Simulation summary

| Formula | Symmetry | System | Functional | Remark | Result |
|---|---|---|---|---|---|
| Y3GaS6 | Cmc21 | Ga on S's site, site 4a at 0 0.46 0.77 | r2SCAN with HSE06 band edges | further charges may be stable | number of unpaired electrons in the -3 charge state 0.00 |
| Rn | Fm-3m | - | PBEsol+D3(BJ)-ATM+SOC | - | V/N 56.3 Å^3/atom |
| amorphous Ge35Te65 | - | - | r2SCAN+rVV10 | a learned potential made the glass; this method failed its lab check; its conductivities tend to be low | AF thermal conductivity at 300 K 0.141 W/(m K); Dth at 300 K 0.116 mm²/s |
| Ca2Ni3AuGe4 | P-4m2, no. 115 | - | r2SCAN | - | imaginary part of the interband dielectric function at 0.5 eV 85; imaginary part of the interband dielectric function at 0.75 eV 49; imaginary part of the interband dielectric function at 1 eV 29; imaginary part of the interband dielectric function at 1.25 eV 22; imaginary part of the interband dielectric function at 1.5 eV 18; imaginary part of the interband dielectric function at 2 eV 11 |